Simulation summary

Q: What does HSE06 + SOC give for positive charge carriers (holes) in MgAl2Te3Se (P1)?
A: The thermopower at 300 K for a doping level of 1e+18 cm⁻³ is 507 uV/K, the thermopower at 300 K for a doping level of 1e+19 cm⁻³ is 314 uV/K, the thermopower at 300 K for a doping level of 1e+20 cm⁻³ is 160 uV/K and the thermopower at 300 K for a doping level of 1e+21 cm⁻³ is 77 uV/K.

Q: What does HSE give for Sr2Ir3O9 (I23)?
A: The computed energy gap for one spin direction is 1.65 eV.

Task: estimate the r2SCAN+rVV10 result for AsO2 (Pnma) (remark: without LO-TO splitting).
Answer: highest phonon wavenumber at q = 0 (without LO–TO splitting) 959 cm-1

Q: What does r2SCAN+rVV10 and r2SCAN give for K7TaAs4 (Pmn21)?
A: The effective e_33 along the optimum direction is 0.30 C/m2, the longitudinal d_max is 12.7 pC/N, the largest shear piezoelectric modulus d is 17.2 pC/N, the magnitude of the hydrostatic piezoelectric coefficient d_h is 6.0 pC/N, the largest longitudinal open-circuit electric field per unit uniaxial stress is 132 mV m/N and the max. thickness-mode k² is 3.2 %.

Q: What does r2SCAN+rVV10 give for NaCaAcCl6 (P-31c)?
A: The absolute value of the nuclear quadrupole coupling constant of chlorine is 7.52 MHz and the Cl NQR frequency ν_NQR (highest line) is 3.82 MHz.

Q: What does r²SCAN give for HfNbRh6 (P-6m2)?
A: The unscreened Drude ħω_p is 5.15 eV, the lowest of the three principal unscreened plasma energies is 5.07 eV, the energy of the lowest-lying plasmon is 10.57 eV, the solar absorptivity of the opaque material is 38 %, the visible light transmission (VLT) through a 10 nm film is 10 % and the width of the hyperbolic frequency range is 0.00 eV.

Task: estimate the r²SCAN result for CaPdIn4 (Pmma).
Answer: E_form -0.48 eV per atom

Q: What does GGA-PBEsol give for orthorhombic Gd2TiO5?
A: The wavenumber of the highest-lying longitudinal polar phonon is 860 cm-1.